Simulation summary

Crystal  Space group  System  Method  Remark  Theoretical E_gap [eV]  experimental value
tetragonal BaO6Ta2  #123  -  GGA-PBEsol  -  2.2  BaO6Ta2 (orthorhombic): band gap 4.1 eV
rhombohedral KSe2Sm  #166  +1% uniaxial strain along [11-20]  r²SCAN  -  0.0  -
trigonal S2Se2SnTi  #156  -  rMS-RPBEl  -  0.3  -
hexagonal Ag3BO3  #194  -  HSE  -  0.6  -
rhombohedral AlBiO3  -  -  r²SCAN  -  3.4  -
tetragonal CsIn2NbTe4  #121  -  evGW0@PBEsol  -  2.2  -
CuFeCl4  P-42c  -  HSE  -  2.0  -
monoclinic Ba3Pt2Sb4  #12  -  r2SCAN+rVV10  -  0.0  -
orthorhombic Li4PRb2Sb  #25  on the lattice of Cs2Li4PSb  GW (G0W0@r2SCAN)  -  1.4  -
Hf2GaAl  P21/m  -  r²SCAN  -  0.0  -
orthorhombic CrFe3NiPt  #25  at 2.5 GPa  GGA-PBEsol  doubtful  0.0  -
Cd4ZnHgSe6  P1  -  GGA-PBEsol  -  0.3  -
MgPd2Sb  Immm  -  LDA (VWN)  -  0.0  -
orthorhombic Br5Ge2Rb  #63  -  HSE  -  2.2  -
triclinic ordered ReSe0.5S1.5  #2  -  HSE  -  1.6  -
cubic S2Th  #225  -  HSE  -  3.3  -